TiCu₂ (#63); HSE06 (remark: doubtful: it includes the strain energy of another functional's geometry); ΔE (vs. P6/mmm phase) -29.42 meV per atom